Calculated properties

Task: estimate the r2SCAN+rVV10 result for an indium(101)/Ti5Al2C3(0001) stack.
Answer: work of separation W_sep 2.98 J/m2, shortest nearest-neighbour distance across the interface 2.86 Å and contact potential difference V_CPD -0.800 eV

Task: estimate the r2SCAN+rVV10 result for a tantalum oxynitride (100)/ferroelectric orthorhombic hafnium oxide (100) stack, coincidence cell 2.
Answer: work of separation W_sep 3.07 J/m2, shortest nearest-neighbour distance across the interface 2.00 Å and interfacial dipole energy 0.256 eV

Q: What does r2SCAN+rVV10 give for Cmce Ba5Sb4(001) on Fm-3m SrSe(100)?
A: The work of separation W_sep is 0.475 J/m2, the shortest nearest-neighbour distance across the interface is 3.31 Å and the interfacial dipole energy is -0.446 eV.

Q: What does r2SCAN+rVV10 give for a potassium bismuth sulfide (10-11)/Bi2Te2S(0001) stack?
A: The work of separation W_sep is 0.20 J/m2 and the shortest nearest-neighbour distance across the interface is 3.48 Å.

Task: estimate the r2SCAN+rVV10 result for a TaNi2(110)/platinum ditelluride (0001) stack.
Answer: work of separation W_sep 1.89 J/m2, shortest nearest-neighbour distance across the interface 2.41 Å and contact potential difference V_CPD 0.36 eV

Task: estimate the r2SCAN+rVV10 result for Pbam PbZrO3(001) on Pbca PdSe2(001).
Answer: work of separation W_sep 0.584 J/m2, shortest nearest-neighbour distance across the interface 2.74 Å and interfacial dipole energy 0.0460 eV

Task: estimate the r2SCAN+rVV10 result for Ia-3 In2O3(100) on P4/nmm NaMgAs(001).
Answer: work of separation W_sep 1.39 J/m2, shortest nearest-neighbour distance across the interface 2.01 Å and interfacial dipole energy 2.21 eV

Task: estimate the r2SCAN+rVV10 result for a trinickel diselenide (10-11)/hexagonal boron nitride (0001) stack (remark: this method failed a lab check: work of separation).
Answer: work of separation W_sep 0.36 J/m2

Task: estimate the r2SCAN+rVV10 result for a copper indium oxide (01-12)/gadolinium indate (10-10) stack.
Answer: work of separation W_sep 1.23 J/m2, shortest nearest-neighbour distance across the interface 2.09 Å and interfacial dipole energy 1.11 eV

Q: What does r2SCAN+rVV10 give for P-3m1 MgBr2(0001) on P-4m2 HgCdTe2(001) [zincblende (100)]?
A: The work of separation W_sep is 0.180 J/m2, the shortest nearest-neighbour distance across the interface is 3.49 Å and the interfacial dipole energy is -0.192 eV.

Task: estimate the r2SCAN+rVV10 result for Im-3m Ta(111) on R-3m B6O(0001) (remark: this method failed a lab check: work of separation).
Answer: work of separation W_sep 4.10 J/m2

Task: estimate the r2SCAN+rVV10 result for the tantalum monoboride (101) (CrB type)–zirconium(0001) interface.
Answer: work of separation W_sep 4.29 J/m2, work of adhesion (lesser of the work of separation and twice the metal surface energy) 3.90 J/m2, θc 0 ° and equilibrium interface separation deq 1.85 Å

Task: estimate the r2SCAN+rVV10 result for a titanium nitride (100)/Li2AgSb(110) stack, coincidence cell 2 (remark: this method failed a lab check: work of separation).
Answer: work of separation W_sep 0.812 J/m2

Q: What does r2SCAN+rVV10 give for a MnPd(110)/molybdenum(110) stack?
A: The work of separation W_sep is 3.92 J/m2, the shortest nearest-neighbour distance across the interface is 2.60 Å and the contact potential difference V_CPD is -0.35 eV.

Q: What does r2SCAN+rVV10 give for a tetragonal molybdenum dioxide (001)/niobium carbide (100) stack?
A: The work of separation W_sep is 1.53 J/m2, the shortest nearest-neighbour distance across the interface is 2.03 Å and the contact potential difference V_CPD is 0.865 eV.

Task: estimate the r2SCAN+rVV10 result for Mo(110) on Y2O3(110) (bixbyite structure) (remark: this method failed a lab check: a work of adhesion's change between two substrates).
Answer: work of separation W_sep 1.47 J/m2, work of adhesion (lesser of the work of separation and twice the metal surface energy) 1.47 J/m2 and θc 124 °

Task: estimate the r2SCAN+rVV10 result for I41/amd Sn(100) on I4/mmm HfH2(101).
Answer: work of separation W_sep 1.94 J/m2, shortest nearest-neighbour distance across the interface 2.77 Å and contact potential difference V_CPD 0.312 eV

Q: What does r2SCAN+rVV10 give for a cadmium bromide (0001) [4H polytype]/germanium(111) stack?
A: The work of separation W_sep is 0.369 J/m2, the shortest nearest-neighbour distance across the interface is 3.66 Å and the interfacial dipole energy is -0.147 eV.

Q: What does r2SCAN+rVV10 give for a strontium fluoride (111)/CaZn2As2(0001) stack?
A: The work of separation W_sep is 0.881 J/m2, the shortest nearest-neighbour distance across the interface is 2.13 Å and the interfacial dipole energy is -1.49 eV.

Q: What does r2SCAN+rVV10 give for a CsS(011)/hexagonal gallium nitride (11-20) stack?
A: The work of separation W_sep is 0.56 J/m2, the shortest nearest-neighbour distance across the interface is 2.58 Å and the interfacial dipole energy is -2.80 eV.

Task: estimate the r2SCAN+rVV10 result for a bismuth(0001)/barium magnesium fluoride (010) stack (remark: this method failed a lab check: work of separation).
Answer: work of separation W_sep 0.255 J/m2

Q: What does r2SCAN+rVV10 give for a tantalum nitride (10-11) [P-6m2]/GST(0001) stack (remark: this method failed a lab check: work of separation)?
A: The work of separation W_sep is 1.76 J/m2.

Q: What does r2SCAN+rVV10 give for a body-centered cubic tungsten(110)/ScPtSb(110) stack (remark: this method failed a lab check: work of separation)?
A: The work of separation W_sep is 3.80 J/m2.

Task: estimate the r2SCAN+rVV10 result for a RbLuS2(10-14)/disilicon dinitride oxide (110) stack.
Answer: work of separation W_sep 1.14 J/m2, shortest nearest-neighbour distance across the interface 2.17 Å and interfacial dipole energy -1.79 eV

Task: estimate the r2SCAN+rVV10 result for Fm-3m NaCl(100) on Pnma CaTiO3(010).
Answer: work of separation W_sep 1.06 J/m2, shortest nearest-neighbour distance across the interface 2.38 Å and interfacial dipole energy -0.232 eV

Task: estimate the r2SCAN+rVV10 result for the hafnium carbide (001) (rock salt type)–lead(111) interface.
Answer: work of separation W_sep 1.04 J/m2, work of adhesion (lesser of the work of separation and twice the metal surface energy) 0.931 J/m2, θc 0 ° and equilibrium interface separation deq 2.79 Å

Task: estimate the r2SCAN+rVV10 result for F-43m InAs(110) on P21/c As2Se3(010).
Answer: work of separation W_sep 0.37 J/m2, shortest nearest-neighbour distance across the interface 2.94 Å and interfacial dipole energy 0.34 eV

Q: What does r2SCAN+rVV10 give for a ruthenium diselenide (100)/silver gallium sulfide (101) stack?
A: The work of separation W_sep is 0.610 J/m2, the shortest nearest-neighbour distance across the interface is 2.42 Å and the interfacial dipole energy is -0.688 eV.

Q: What does r2SCAN+rVV10 give for P21/c La2SiO5(100) on Pbca HfO2(010)?
A: The work of separation W_sep is 1.89 J/m2, the shortest nearest-neighbour distance across the interface is 2.07 Å and the interfacial dipole energy is -2.62 eV.

Q: What does r2SCAN+rVV10 give for I4/mmm NbGa3(001) on P4/mcc NbTe4(110)?
A: The work of separation W_sep is 1.20 J/m2, the shortest nearest-neighbour distance across the interface is 2.74 Å and the contact potential difference V_CPD is 0.412 eV.

Q: What does r2SCAN+rVV10 give for the PbAs2Te4 bilayer (remark: this method failed a lab check: work of separation)?
A: The ideal work of separation is 0.340 J/m2.

Task: estimate the r2SCAN+rVV10 result for a sodium lutetium sulfide (0001)/ScAlN2(110) [wurtzite (10-10)] stack.
Answer: work of separation W_sep 0.87 J/m2, shortest nearest-neighbour distance across the interface 2.24 Å and interfacial dipole energy -1.24 eV